First-principles data

According to DFT (r2SCAN), orthorhombic Sr₃Zn₄Si₄ (space group #71) has a C_abs/V of a small sphere in water (400–700 nm) of 11 μm²/μm³ and a C_abs/V of a small sphere in water (700–1350 nm) of 7.1 μm²/μm³.
According to DFT (r2SCAN), hexagonal Nb₃B₂S (space group #194) has a C_abs/V of a small sphere in water (400–700 nm) of 13 μm²/μm³ and a C_abs/V of a small sphere in water (700–1350 nm) of 5.8 μm²/μm³.
At the DFT (r2SCAN) level, orthorhombic Zr₂TiIr₂In₃ (space group #38) shows a C_abs/V of a small sphere in water (400–700 nm) of 13 μm²/μm³ and a C_abs/V of a small sphere in water (700–1350 nm) of 3.6 μm²/μm³.
At the DFT (r2SCAN) level, cubic Ca₆SbO₈ (space group #225) shows a C_abs/V of a small sphere in water (400–700 nm) of 5.9 μm²/μm³ and a C_abs/V of a small sphere in water (700–1350 nm) of 0.97 μm²/μm³.
According to DFT (r2SCAN), Zr2IrSi (space group Amm2) has a C_abs/V of a small sphere in water (400–700 nm) of 14 μm²/μm³ and a C_abs/V of a small sphere in water (700–1350 nm) of 3.6 μm²/μm³.
According to DFT (r2SCAN), monoclinic Sc₆AsSe₂S₃ (space group #12) has a C_abs/V of a small sphere in water (400–700 nm) of 28 μm²/μm³ and a C_abs/V of a small sphere in water (700–1350 nm) of 12 μm²/μm³.
According to DFT (r2SCAN), tetragonal Pt₉Ga₂Sn (space group #123) has a C_abs/V of a small sphere in water (400–700 nm) of 9.3 μm²/μm³ and a C_abs/V of a small sphere in water (700–1350 nm) of 2.2 μm²/μm³.
At the DFT (r2SCAN) level, tetragonal La₂Pd₃AgGa₄ (space group #115) shows a C_abs/V of a small sphere in water (400–700 nm) of 30 μm²/μm³ and a C_abs/V of a small sphere in water (700–1350 nm) of 4.8 μm²/μm³.
According to DFT (r2SCAN), hexagonal YMg₄Au (space group #189) has a C_abs/V of a small sphere in water (400–700 nm) of 19 μm²/μm³ and a C_abs/V of a small sphere in water (700–1350 nm) of 4.6 μm²/μm³.
At the DFT (r2SCAN) level, orthorhombic Y₃RuIn₂ (space group #65) shows a C_abs/V of a small sphere in water (400–700 nm) of 13 μm²/μm³ and a C_abs/V of a small sphere in water (700–1350 nm) of 5.6 μm²/μm³.
At the DFT (r2SCAN) level, orthorhombic Y₂Cu₄Zn₅ (space group #71) shows a C_abs/V of a small sphere in water (400–700 nm) of 26 μm²/μm³ and a C_abs/V of a small sphere in water (700–1350 nm) of 3.8 μm²/μm³.
According to DFT (r2SCAN), hexagonal Sc₆CoAs₂ (space group #189) has a C_abs/V of a small sphere in water (400–700 nm) of 17 μm²/μm³ and a C_abs/V of a small sphere in water (700–1350 nm) of 5.6 μm²/μm³.